Computed values

r²SCAN+U run on Sr2CoO3F (Fmm2) finished: magnetic moment per formula unit = 0.00 μB
DFT-HSE06 run on HoCuZn2O4 (P-3m1) (remark: 4f moments left out) finished: magnetic moment per formula unit = 0.00 μB
DFT-PBEsol run on B20 rhodium silicide finished: magnetic moment per formula unit = 0.00 μB
r²SCAN+rVV10 run on monoclinic LaY₃Sc₄O₁₂ (Pm, #6) finished: magnetic moment per formula unit = 0.00 μB
DFT-r2SCAN run on rhombohedral cadmium titanate (CdTiO₃) (R3c, #161) finished: magnetic moment per formula unit = 0.00 μB
DFT-r2SCAN run on Rb2NaVO4 (I-4) finished: magnetic moment per formula unit = 0.00 μB
r²SCANh run on tetragonal SrMn₂P₂ (I4/mmm, #139) finished: magnetic moment per formula unit = 0.00 μB
r²SCAN+rVV10 run on tetragonal Li₂CuAl (P4/nmm, #129) finished: magnetic moment per formula unit = 0.00 μB
DFT-r2SCAN run on rhombohedral Ca₂FeMoO₆ (R3, #146) finished: magnetic moment per formula unit = 4.0 μB
PW91 run on MnTe (P63/mmc) (remark: not the ground state) finished: magnetic moment per formula unit = 3.72 μB
r²SCAN+rVV10 run on orthorhombic SrCuScSe₃ (Cmcm, #63) finished: magnetic moment per formula unit = 0.00 μB
DFT-r2SCAN run on hexagonal LaZnIn (P6₃/mmc, #194) finished: magnetic moment per formula unit = 0.00 μB
DFT-r2SCAN run on tetragonal Pb₂TiO₆ (P4₂/mnm, #136) finished: magnetic moment per formula unit = 0.00 μB
DFT-r2SCAN run on triclinic NaFe₄V₃O₁₂ (P-1, #2) finished: magnetic moment per formula unit = 0.00 μB
r²SCAN+U run on cubic Cu₂Co₃MnO₈ (P2₁3, #198) finished: magnetic moment per formula unit = 2.00 μB
DFT-r2SCAN run on hexagonal Gd₂Ni₃Si (P6₃/mmc, #194) (remark: the magnetic order is undecided) finished: magnetic moment per formula unit = 0.00 μB
DFT-HSE06 run on monoclinic Ge₂TeS (P2₁/m, #11) finished: magnetic moment per formula unit = 0.00 μB
AM05 run on AlB2-type manganese diboride finished: magnetic moment per formula unit = 0.00 μB
DFT-r2SCAN run on tetragonal K₂Cu₃CdSe₄ (P4₂/mcm, #132) finished: magnetic moment per formula unit = 0.00 μB
DFT-HSE06 run on tetragonal FeRh₄Zn₂Sn (P4/mmm, #123) finished: magnetic moment per formula unit = 4.72 μB
DFT-r2SCAN run on tetragonal Mn₂SeS (P4mm, #99) finished: magnetic moment per formula unit = 0.00 μB
PBEsol+SOC run on monoclinic Mo₂InGaO₆ (Pm, #6) (remark: another spin order may be lower) finished: magnetic moment per formula unit = 3.94 μB
DFT-r2SCAN run on tetragonal BaMgNH (P4/nmm, #129) finished: magnetic moment per formula unit = 0.00 μB
DFT-r2SCAN run on PdF2-type cobalt fluoride finished: magnetic moment per formula unit = 0.00 μB
DFT-r2SCAN run on K2TlAgF6 (R3) finished: magnetic moment per formula unit = 0.00 μB
r²SCAN+U run on triclinic LiFe₈O₁₂ (P1, #1) finished: magnetic moment per formula unit = 10.00 μB
DFT-PBE run on hexagonal NaNbSe₂ (P6₃/mmc, #194) finished: magnetic moment per formula unit = 0.00 μB
DFT-r2SCAN run on tetragonal ZnGa₂GeP₄ (P-42m, #111) finished: magnetic moment per formula unit = 0.00 μB
DFT-r2SCAN run on cubic TbMgNi₂ (Fm-3m, #225) (remark: 4f moments left out; the magnetic order is undecided) finished: magnetic moment per formula unit = 0.00 μB
DFT-r2SCAN run on monoclinic MgNiTi₄N₆ (C2/m, #12) (remark: the magnetic order is undecided) finished: magnetic moment per formula unit = 0.65 μB
r²SCAN+SOC run on cubic Fe₃As (Pm-3n, #223) finished: magnetic moment per formula unit = 7.95 μB
DFT-r2SCAN run on TbCu4Au (F-43m) (remark: 4f moments left out) finished: magnetic moment per formula unit = 0.00 μB